Calculated properties

Calculations on TiFeNiAl [F-43m] (double counting: fixed, bands: r2scan, kelvin: 600) with r2SCAN+DMFT at 600 K with a fixed double counting, paramagnetic yield a DMFT bandgap Eg in the PM phase of 0.0 eV, a DFT+DMFT mass enhancement factor of 1.50, a Sommerfeld coefficient γ per formula unit from DMFT of 12.5 mJ/(mol K²), a largest long-time local moment (z component, paramagnetic DMFT) of 0.40 μB and a largest equal-time local moment along one axis in DMFT of 1.64 μB.